Boltzmann equation in PET-MAD, on a structure that the potential relaxed and DFT didn't, with Cu's mass set to 16 run on CuInO2 (space group R-3m), temperature: 300, mass of: Cu, mass: 16.0 finished: wave-like tunneling fraction of κ_L at 300 K from the Boltzmann transport equation with a machine learning potential and one element's atomic mass altered = 0.72 %, MLP-BTE ratio of four-phonon to total scattering for heat-conducting modes at T = 300 K, with the mass of one atomic species altered = 6.1 %, Λ_50 at 300 K (phonon BTE, MLIP, mass of one element changed) = 108.7 nm, a-axis lattice thermal conductivity at 300 K (BTE, machine-learned potential, atomic mass of one element modified) = 17.78 W/mK, b-axis lattice thermal conductivity κ_lat at 300 K with mass substitution on one element (machine-learned interatomic potential, phonon BTE) = 17.78 W/mK, c-axis lattice thermal conductivity κ_l at T = 300 K from Boltzmann transport with a machine-learning force field (MLFF) and a modified mass for one atomic species = 24.27 W/mK